Simulation summary

At the MS-PBEl level, SrSe3 (space group Pc) (remark: doubtful) shows an electron effective mass m* of 0.38 m_e.